## SrCaCuO2I2 [P4nc]
r2SCAN+U+rVV10 results
calculated band gap of a free layer: 1.03 eV